Calculated properties

* HfZnS3 [R-3c]: vdW-DF3-opt2 unit cell volume (hexagonal axes, 30 atoms) 622.8 Å³
* Mg6NiFeO8 [I4/mmm]: r2SCANh unit cell volume 297.0 Å³, number of atoms in the cell 32, volume per atom 9.280 Å³
* Cs3K(SO4)Te [P21/m]: HSE06 hybrid DFT unit cell volume 572.4 Å³, number of formula units Z 2
* Al7Co [P2/m]: optB88-vdW unit cell volume (Z = 1) 121.6 Å³
* ordered BaGa0.5Al0.5 [R3m]: rVV10 unit cell volume (hexagonal axes, 12 atoms) 474.1 Å³
* CsSn2AsBr2 [P-6m2]: r2SCAN meta-GGA unit cell volume (Z = 1) 202.7 Å³
* Sn2Ni4Ca [I4/mcm]: r2SCAN meta-GGA unit cell volume 455.0 Å³, number of atoms in the cell 28
* Sr3NiRhO6 [R-3c]: r2SCAN meta-GGA unit cell volume (hexagonal axes) 875.2 Å³, number of atoms in the cell 66
* MoWSe4 [Pmmn]: PBE+D3(BJ) unit cell volume 237.0 Å³, number of formula units Z 2
* GaIn3Sb4 [P4/mmm]: PET-MAD-S 1.6 (machine-learned potential) unit cell volume 216.1 Å³, number of formula units Z 1, volume per atom 27.02 Å³
* Co15Mn2Th2 [R-3m]: r2SCAN meta-GGA unit cell volume (hexagonal axes) 751.3 Å³, number of formula units Z 3
* GaCuGe [F-43m]: PET-OMat-S (machine-learned potential) unit cell volume (12 atoms) 202.5 Å³
* CuY3 [Cmcm]: r2SCAN meta-GGA unit cell volume 443.5 Å³, number of atoms in the cell 16
* Rh2Ni3La [Cmmm]: r2SCAN meta-GGA unit cell volume 183.0 Å³, number of atoms in the cell 12
* ZrHf5B3N2 [P1]: r2SCAN meta-GGA unit cell volume (Z = 1) 156.1 Å³
* Sn2Ca8Te9 [R-3m]: r2SCAN meta-GGA unit cell volume (hexagonal axes) 1852 Å³, number of atoms in the cell 57, volume per atom 32.50 Å³
* Al2Pb5Te8 [P-3m1]: r2SCAN+rVV10 unit cell volume 511.4 Å³, number of formula units Z 1
* SnAl2SrO6 [R32]: DFT (PBEsol) unit cell volume (hexagonal axes) 312.1 Å³, number of formula units Z 3
* Al2CuIr [Cmme]: DFT-LDA unit cell volume (16 atoms) 207.0 Å³
* GeHf2O6 [C222]: DFT (PBEsol) unit cell volume 397.9 Å³, number of formula units Z 2, volume per atom 22.11 Å³
* Ta2Te3 [C2/m]: DFT-LDA unit cell volume (20 atoms) 497.6 Å³
* WGaBr6 [F-43m]: HSE06 hybrid DFT unit cell volume (32 atoms) 1092 Å³
* Ni2ZnSi2 [I4/mmm]: DFT-LDA unit cell volume (10 atoms) 128.4 Å³, volume per atom 12.84 Å³
* Cr5Te8 [P-3m1]: MACE-MPA-0 (machine-learned potential) unit cell volume 337.2 Å³, number of atoms in the cell 13, volume per atom 25.94 Å³